Simulation summary

Task: estimate the DFT-PBEsol result for EuMg2Au (space group Cmcm).
Answer: DOS within ~0.4 eV of EF 1.830 states/eV per atom, spin polarization around the Fermi energy 71.98 % and highest spin moment of any atom 6.795 μ_B

Task: estimate the HSE12s result for SnSi7 (space group P-4m2).
Answer: theoretical lowest direct band-gap energy E_dir 0.849 eV

Task: estimate the PBEsol+D3 result for Hg3S2Se (space group Cc) (remark: doubtful: it includes the strain energy of another functional's geometry).
Answer: E_f -0.22 eV atom⁻¹

Q: What does r2SCAN+rVV10 give for HgCdP4 (space group C2)?
A: The volume is 22.2 Å³/atom.

Q: What does DFT-PBEsol give for Cs2N3I (space group P4/mbm)?
A: The min. optical phonon freq. at Γ (imag. as negative) is 42.23 cm^-1, the direction-averaged optical dielectric constant is 3.091, the direction-averaged n(0) is 1.758 and the optical anisotropy Δn (ne − no) is -0.122.

Task: estimate the DFT-r2SCAN result for stannite Cu2CdSiTe4 (-2% strain applied along the [100] axis).
Answer: theoretical lowest direct band-gap energy E_dir 0.718 eV

Task: estimate the r2SCAN0 result for rhombohedral Bi2Te3 (space group R-3m).
Answer: θD 132 K
As measured, it has a Debye temperature of 155 K (calorimetric, low-temperature limit).

Q: What does r2SCAN+rVV10 give for La4C2Br5 (space group Immm)?
A: The elastic shear modulus is 18.8 GPa, the elastic modulus is 48.3 GPa, the ν is 0.28, the theoretical density is 5.43 g/cc, the modulus of hydrostatic compression is 36.8 GPa and the universal anisotropy is 2.5.

Q: What does DFT-r2SCAN give for CaMgAl3 (space group I-4m2)?
A: The ε2^inter(3 eV) is 20 and the ε2^inter(5 eV) is 3.3.

Q: What does DD-RSH-CAM give for interstitial H in MgZnSe2 (space group Pna21)?
A: The transition level ε(-/+) measured from the VBM is 2.29 eV and the transition level ε(-/+) measured down from the CBM is 1.62 eV.

Task: estimate the DFT-HSE06 result for MgLaNi2P2 (space group P-3m1) (under biaxial strain of -0.5% in the (11-20) plane).
Answer: min. optical phonon freq. at Γ (imag. as negative) 118.6 cm^-1

Task: estimate the DFT-r2SCAN result for CrFeRh4Ga2 (space group P4/mmm).
Answer: elastic shear modulus 99.3 GPa, elastic modulus 258 GPa, ν 0.30, theoretical density 10.1 g/cc, modulus of hydrostatic compression 215 GPa and universal anisotropy 0.48

Q: What does r2SCAN+U give for NiPtIrO6 (space group P-31c)?
A: The 298 K rms displacement ⟨u_c²⟩^(1/2) of oxygen atoms is 0.078 angstrom and the rms displacement of O perpendicular to c at 298 K is 0.071 angstrom.

Q: What does r2SCAN+rVV10 give for Fm-3m Rb2O(111) on P63/mmc MoSe2(0001)?
A: The work of separation (WoS) is 0.356 J/m^2, the minimum interfacial distance is 3.41 angstrom and the interface dipole is -2.55 eV.

Task: estimate the DFT-r2SCAN result for SrCaF4 (space group I41/amd).
Answer: E_f -4.23 eV atom⁻¹

Q: What does r2SCAN+rVV10 give for Al (001) bonded to Al2O3 (01−12) (corundum type) (remark: this method failed a lab check: a work of adhesion's change between two substrates)?
A: The interfacial cleavage energy is 0.99 J/m^2, the effective work of adhesion min(W_sep, 2γ_metal) is 0.99 J/m^2 and the contact angle (CA) is 100 degrees.
Measurements on Al on Al2O3 (α) find a work of adhesion of 0.89 J/m² ((0001) face, liquid metal, in vacuum, sessile drop contact angle).

Task: estimate the MACE-MPA-0+D3(BJ) (machine-learned potential) result for CdPbTa2O7 (space group Imma).
Answer: E_f -2.47 eV atom⁻¹

Q: What does r2SCAN+rVV10 give for RbKBa2Br6 (space group R3)?
A: The distance to the convex hull is 87 meV per atom, the cohesive energy Ec is 3.75 eV atom⁻¹ and the theoretical density is 3.44 g/cc.

Q: What does r2SCAN shifted to the HSE06 gap give for BaBiO3 (space group R3)?
A: The refractive index extrapolated to infinite wavelength is 2.14, the high-frequency dielectric constant is 4.58, the index of refraction n for 589 nm light is 2.28, the birefringence Δn at long wavelengths is 0.130, the birefringence value (Δn) at λ = 589 nm is 0.211 and the Abbe number is 6.6.
Measurements on BaBiO3 (C2/m) find an electronic permittivity of 5.7.

Q: What does r2SCAN+rVV10 give for NaScO2 (10-14) with a NaF (100) overlayer?
A: The work of separation (WoS) is 1.19 J/m^2, the minimum interfacial distance is 2.27 angstrom and the interface dipole is -1.01 eV.

Q: What does r2SCAN with spin–orbit coupling give for p-type conduction in SrBiS2F (space group P4/nmm) (remark: The undoped crystal's own electrons and holes change the coefficient by 10 μV/K or more up to 10¹⁸ per cm³ at 600 K and up to 10¹⁹ at 900 K, and the second set's often at heavier doping and lower temperature too. Those values, of which some even have their sign reversed, hang on the gap, and on giving electrons and holes the same relaxation time. r2SCAN usually makes a gap too narrow. HSE06 gives these bands a gap of 0.70 eV)?
A: The maximum power factor divided by relaxation time at 300 K is 13 ×10¹⁰ W/(m K² s), the maximum power factor divided by relaxation time at 600 K is 21 ×10¹⁰ W/(m K² s) and the maximum power factor divided by relaxation time at 900 K is 31 ×10¹⁰ W/(m K² s).

Q: What does DFT-r2SCAN give for Ba3Zn2P4 (space group C2/m)?
A: The cutoff MFP giving half of the total lattice thermal conductivity at 300 K by the BTE with the r2SCAN meta-GGA is 31.9 nm and the Γ_4ph/Γ_total of heat-carrying phonons at 300 K (r2SCAN, BTE) is 6.5 %.

Q: What does DFT-r2SCAN give for HfPdAl (space group P-62c)?
A: The hafnium electric field gradient (Vzz) is 11.7 ×10²¹ V/m², the EFG asymmetry (Hf) is 0.49, the magnitude of CQ(Hf) is 952 MHz, the highest Hf NQR frequency is 199 MHz, the aluminum electric field gradient (Vzz) is 1.07 ×10²¹ V/m² and the EFG asymmetry (Al) is 0.60.

Q: What does DFT (LDA) give for CoPtNiAl3 (space group P4mm) (remark: doubtful: it includes the strain energy of another functional's geometry)?
A: The E_f is -0.76 eV atom⁻¹.